Calculated properties

| crystal | symmetry | system | theory | remark | result |
|---|---|---|---|---|---|
| AgSCl | Cm | - | r2SCAN+rVV10 | - | effective hole mass along a direction tilted 21° from the normal to the a–b plane 1.2 m_e; hole effective mass along [010] 1.9 m_e; hole effective mass m$_{h}$* at 4° to the [10$\bar{1}$] axis 3.7 m_e |
| YSc2In2N5 | Immm | - | PBEsol | - | E − E(Imm2 ordering) 13.44 meV/atom |
| BaNiPb$_{3}$ | I4mm | - | PET-OMat-S (machine-learned potential) | without LO-TO splitting | highest-frequency Γ mode without LO–TO splitting 162 cm^-1 |
| RbKNaAs | P63mc | - | LDA (VWN) | doubtful: the gap is so narrow that the bands may be crossed or inverted | computed minimum vertical band gap 0.023 eV |
| beta-Si3N4 | P63/m | Ag on Si's site | HSE06 | - | zero-phonon transition energy for hole capture by the q = -3 defect 3.26 eV; lattice relaxation energy for hole capture by the -3 charge state 0.76 eV; mean energy of the phonons coupled to hole capture by a centre of charge -3 84 meV; lower bound on the electron–phonon coupling strength (Huang–Rhys S) for hole capture at defect charge -3 9.0; classical barrier ΔE$_{b}$ for non-radiative hole capture in the -3 charge state 2.06 eV; PL peak position for radiative hole capture by the -3 charge state 2.50 eV |
| W$_{2}$Co | I4/mcm | (101)-oriented surface, 3.7 Å thick film | r2SCAN | - | work function 4.6 eV |
| Co5Cu2 | R-3m | (11-20) surface, 3.7 Å film | PBEsol+DMFT | - | largest screened d-shell local moment in the paramagnetic phase 1.474 μ_B; largest instantaneous d-shell magnetic moment 1.823 μ_B; mass enhancement factor 4.059 |
| Sr$_{6}$ZrO$_{8}$ | Fm$\bar{3}$m | - | r2SCAN | - | rigidity modulus 59 GPa; modulus of elasticity in tension 145 GPa |
| In2O3 | Pbcn | Mg on In's site, in the growth that favours it most | r2SCAN with HSE06 band edges | - | defect formation energy ΔH$_{D}$,q (q = +3, E$_{F}$ = E$_{V}$) 1.56 eV; defect formation energy ΔH$_{D}$,q (q = 0, E$_{F}$ = E$_{V}$) 1.93 eV; defect formation energy ΔH$_{D}$,q (q = -1, E$_{F}$ = E$_{V}$) 2.93 eV |
| 2H-BaNiO3 | P63/mmc | F on O's site | r2SCAN with HSE06 band edges | further charges may be stable | zero-phonon transition energy for hole capture by the q = 0 defect 1.79 eV; lattice relaxation energy for hole capture by the 0 charge state 0.88 eV; mean energy of the phonons coupled to hole capture by a centre of charge 0 45 meV; lower bound on the electron–phonon coupling strength (Huang–Rhys S) for hole capture at defect charge 0 19.4; classical barrier ΔE$_{b}$ for non-radiative hole capture in the 0 charge state 0.24 eV; PL peak position for radiative hole capture by the 0 charge state 0.91 eV |
| LuCuAs$_{2}$ | P4/nmm | - | r2SCAN | - | Lu 5d projected DOS at the Fermi level (states/eV per Lu atom) 0.13; Lu 4f projected DOS at the Fermi level (states/eV per Lu atom) 0.003; Cu 3d projected DOS at the Fermi level (states/eV per Cu atom) 0.10; As 4s projected DOS at the Fermi level (states/eV per As atom) 0.022; As 4p projected DOS at the Fermi level (states/eV per As atom) 0.24 |
| tetragonal tin monophosphide | - | - | r2SCAN | - | energy below which phonons contribute half of the electrical resistivity at 77 K 13 meV |
| Sr2Cu2Al | R-3m | - | optB88-vdW | doubtful: it includes the strain energy of another functional's geometry | formation energy -0.2 eV atom⁻¹ |
| strontium yttrium oxide | Cmcm | - | r2SCAN shifted to the HSE06 gap | - | refractive index for 589 nm light polarised parallel to the a-axis 1.95; refractive index along the b axis at 589 nm 1.94; refractive index for 589 nm light polarised parallel to the c-axis 1.90 |
| MgZnNiTi3O9 | P3 | - | r2SCAN+U | - | rms thermal displacement of Mg atoms parallel to c at 298 K 0.072 angstrom; root mean square atomic displacement (Mg, ⊥ c, 298 K) 0.072 angstrom; rms thermal displacement of Zn atoms parallel to c at 298 K 0.082 angstrom; root mean square atomic displacement (Zn, ⊥ c, 298 K) 0.075 angstrom; rms thermal displacement of Ni atoms parallel to c at 298 K 0.066 angstrom; root mean square atomic displacement (Ni, ⊥ c, 298 K) 0.065 angstrom |
| C$_{10}$H$_{10}$Cl$_{4}$OTi$_{2}$ | P2$_{1}$/c | - | r2SCAN+rVV10 | - | 3d-projected electron count per Ti site in the occupied bands 2.2; Ti 3d-band center vs. VBM (occupied states) -2.59 eV; 1s-projected electron count per H site in the occupied bands 0.7; H 1s-band center vs. VBM (occupied states) -5.72 eV; 2p-projected electron count per C site in the occupied bands 2.9; C 2p-band center vs. VBM (occupied states) -4.15 eV |
| Pd2Pt2SiGe | P3m1 | 1 + 1 superlattice | r2SCAN | - | DOS within ~0.4 eV of E$_{F}$ 0.296 states/eV per atom |
| Ag$_{2}$P$_{2}$O$_{5}$F$_{2}$ | C2/c | conduction electrons | HSE06 with spin–orbit coupling | - | absolute Seebeck coefficient S(T = 300 K) at doping level N = 1e+18 cm⁻³ -403 μV/K; absolute Seebeck coefficient S(T = 300 K) at doping level N = 1e+19 cm⁻³ -212 μV/K; absolute Seebeck coefficient S(T = 300 K) at doping level N = 1e+20 cm⁻³ -68 μV/K |
| CrRe$_{3}$Fe$_{2}$Al$_{2}$ | Fmmm | - | HSE06 | - | polycrystalline transverse sound velocity 3.557 km/s; Θ$_{D}$ (elastic) 502.3 K |
| SrPd$_{2}$As$_{2}$ | P4/nmm | (112)-oriented surface | r2SCAN | - | work function 4.0 eV |
| YbOs$_{2}$Al$_{10}$ | Cmcm | - | r2SCAN | - | interband contribution to ε$_{2}$ at 3 eV 21; interband contribution to ε$_{2}$ at 5 eV 11 |
| YAg2BiS4 | P2/m | - | r2SCAN with spin–orbit coupling | - | spin splitting of the valence band 0.00 meV; valence-band spin-splitting coefficient α 0.00 eV Å; conduction-band spin splitting Δ$_{c}$ 0.00 meV; conduction-band spin-splitting coefficient α 0.00 eV Å |
| Rb$_{3}$Pu$_{3}$NbS$_{8}$ | R$\bar{3}$m | - | HSE06 | - | computed minimum direct energy gap 1.20 eV |
| SrF$_{2}$(110)/AlGaAs$_{2}$(100) [zincblende (110)] heterojunction | - | - | r2SCAN+rVV10 with HSE06 band edges | - | VBO (SrF$_{2}$ − AlGaAs$_{2}$) -6.48 eV; CBO (SrF$_{2}$ − AlGaAs$_{2}$) 0.842 eV |